{"compound": "TaW₂MoAs₄", "space_group": "Amm2", "method": "OFR2", "cell volume V (16 atoms) [Å³]": 261.4}
{"compound": "LuPd₂Sb", "space_group": "Fm-3m", "method": "LAK", "cell volume V (16 atoms) [Å³]": 316.8}
{"compound": "Ti₂ZrCN₂", "space_group": "I4/mmm", "method": "DFT (PBEsol)", "cell volume [Å³]": 126.5, "number of formula units Z": 2}
{"compound": "Zn₄SiGeO₈", "space_group": "F-43m", "method": "DFT (PBEsol)", "volume of the unit cell [Å³]": 562.4, "number of formula units Z": 4, "volume per atom [Å³]": 10.04}
{"compound": "ZnHfO₃", "space_group": "R3c", "method": "PET-OMat-S (machine-learned potential)", "unit cell volume (hexagonal axes, Z = 6) [Å³]": 356.1}
{"compound": "Sr2CaF6", "space_group": "P3112", "method": "r²SCAN+rVV10", "conventional cell volume [Å³]": 406.1, "number of formula units Z": 3}
{"compound": "Sc₃CoRu₂", "space_group": "Cmmm", "method": "r2SCAN meta-GGA", "conventional cell volume (12 atoms) [Å³]": 193.1, "volume per atom [Å³]": 16.09}
{"compound": "MgGa₃", "space_group": "Pm-3m", "method": "DFT (PBEsol)", "unit cell volume (4 atoms) [Å³]": 70.83}
{"compound": "layered perovskite Li₂SrTa₂O₇", "space_group": "I4/mmm", "method": "DFT (PBE)", "cell volume (Z = 2) [Å³]": 290.8}
{"compound": "Cd3HgSe2STe", "space_group": "Cm", "method": "r²SCAN+D3(BJ)-ATM", "unit cell volume [Å³]": 466.8, "number of formula units Z": 2}
{"compound": "Hf₂InGe", "space_group": "P4/mmm", "method": "MS1", "unit cell volume (4 atoms) [Å³]": 77.93}
{"compound": "AgAuPbO₂", "space_group": "C2/c", "method": "DFT (PBEsol)", "unit cell volume (20 atoms) [Å³]": 343.6, "volume per atom [Å³]": 17.18}
{"compound": "Nb₂Cr₄C₃", "space_group": "C2/m", "method": "r2SCAN meta-GGA", "cell volume V [Å³]": 196.2, "number of atoms in the cell": 18}
{"compound": "Co₂ZrGe₂", "space_group": "Fmmm", "method": "PET-OMat-S (machine-learned potential)", "unit cell volume (20 atoms) [Å³]": 294.6, "volume per atom [Å³]": 14.73}
{"compound": "Mg₈FeGa₈Al₇O₃₂", "space_group": "C2", "method": "r2SCAN meta-GGA", "unit cell volume [Å³]": 1089, "number of atoms in the cell": 112}
{"compound": "scandium tantalate (ScTaO₄)", "space_group": "P-4m2", "method": "PET-OMat-S (machine-learned potential)", "unit cell volume [Å³]": 64.92, "number of formula units Z": 1, "volume per atom [Å³]": 10.82}
{"compound": "Zn₂LaBiO₆", "space_group": "R-3", "method": "HSE06 hybrid DFT", "conventional cell volume (hexagonal axes, 30 atoms) [Å³]": 426.4, "volume per atom [Å³]": 14.21}
{"compound": "InB₃O₆", "space_group": "C2", "method": "r2SCAN meta-GGA", "unit-cell volume [Å³]": 240.0, "number of formula units Z": 2}
{"compound": "CaPd₂Al₁₀", "space_group": "Cmcm", "method": "r2SCAN meta-GGA", "unit cell volume [Å³]": 866.8, "number of formula units Z": 4, "volume per atom [Å³]": 16.67}
{"compound": "MoNiGe4", "space_group": "R-3m", "method": "WC", "cell volume (hexagonal axes, Z = 3) [Å³]": 298.5}
{"compound": "TaZrV₂Si₄", "space_group": "Pmm2", "method": "r2SCAN meta-GGA", "volume of the unit cell [Å³]": 120.5, "number of atoms in the cell": 8}
{"compound": "ZnLaRu2Ge2", "space_group": "P4mm", "method": "r2SCAN meta-GGA", "unit cell volume [Å³]": 116.3, "number of formula units Z": 1, "volume per atom [Å³]": 19.39}
{"compound": "HfZrMo2O10", "space_group": "P-1", "method": "CHGNet 0.3.0+D3(BJ) (machine-learned potential)", "cell volume [Å³]": 225.8, "number of formula units Z": 1}
{"compound": "TaNbTi6Si8", "space_group": "Fmmm", "method": "PET-OMat-S (machine-learned potential)", "volume of the conventional unit cell (64 atoms) [Å³]": 963.3}
{"compound": "PtSnSe", "space_group": "Pca2₁", "method": "HSE06 hybrid DFT", "volume of the conventional unit cell [Å³]": 247.9, "number of atoms in the cell": 12, "volume per atom [Å³]": 20.66}
{"compound": "MgTiO₂", "space_group": "P6₃/mmc", "method": "r2SCAN meta-GGA", "unit cell volume [Å³]": 74.80, "number of formula units Z": 2}
{"compound": "Ag2HgSnTeSe3", "space_group": "Cm", "method": "r²SCAN+rVV10", "conventional cell volume (16 atoms) [Å³]": 461.6}
{"compound": "HgCd₃STe₃", "space_group": "P3m1", "method": "PBEsol+U", "unit-cell volume [Å³]": 254.8, "number of formula units Z": 1, "volume per atom [Å³]": 31.85}
{"compound": "SrCd₂InSn", "space_group": "Fmm2", "method": "r2SCAN meta-GGA", "unit cell volume (Z = 4) [Å³]": 554.3}
{"compound": "Ba₅Sb₄", "space_group": "Cmce", "method": "r²SCAN+rVV10", "cell volume (36 atoms) [Å³]": 1466, "volume per atom [Å³]": 40.73}
{"compound": "MnSc2FeO6", "space_group": "R-3", "method": "CHGNet 0.3.0 (machine-learned potential)", "remark": "not the ground state", "cell volume (hexagonal axes, 30 atoms) [Å³]": 341.2, "volume per atom [Å³]": 11.37}
{"compound": "tantalum pentoxide (Ta₂O₅)", "space_group": "Cmmm", "method": "DFT (PBE)", "conventional cell volume [Å³]": 197.7, "number of formula units Z": 2, "volume per atom [Å³]": 14.12}